Calculated properties

At the r2SCAN meta-GGA level, a neutral vacancy on the C sublattice (site 1 of 3) in Zr8C4O (P-4m2) (supercell of 26 atoms) shows a density of states within about 0.4 eV of the Fermi level of 0.524 states/eV per atom.
At the HSE06 hybrid DFT level, a neutral Al vacancy in Hf2Cr3Al (R-3m) (24-atom cell) shows a density of states within about 0.4 eV of the Fermi level of 0.843 states/eV per atom.